crystal; space group; theory; remark; result
Hf₃N₂O₃; Cmcm, no. 63; r2SCANh; -; total magnetic moment per formula unit 0.00 μB
Al₂InSb₃; P3m1, no. 156; r2SCAN+rVV10; -; magnetic moment per formula unit 0.00 μB
cobalt sulfarsenide (CoAsS); Pmn2₁, no. 31; r2SCAN+rVV10; -; total magnetic moment 0.00 μB/formula unit
Mn3Ni3GeP2; P-6; r²SCAN; another spin order may be lower; total spin moment 9.84 μB/formula unit
AlGeMn₂; P4/mmm, no. 123; optB86b-vdW; other calculations of this phase find no net moment; magnetic moment per formula unit 2.56 μB
Co₂K₂Li₂Na₂O₅; P4₂/mnm, no. 136; r2SCAN+U; -; net magnetic moment 0.00 μB/formula unit
antifluorite Mg2Ge; Fm-3m; r2SCAN+rVV10; -; total magnetic moment 0.00 μB/formula unit
CuLi₂Mn₃P₃; Imm2, no. 44; r²SCAN; -; magnetic moment 0.00 μB/formula unit
GaH₅Sr; P2₁, no. 4; r²SCAN; -; magnetic moment 0.00 μB/formula unit
Cs2ZrBi2; Ibam; r²SCAN; -; net magnetic moment 0.00 μB/formula unit
Cs2S; P42/mnm; r2SCAN+rVV10; -; total magnetic moment per formula unit 0.00 μB
ZrFe4Pd; F-43m; rev-vdW-DF2; -; magnetic moment per formula unit 7.85 μB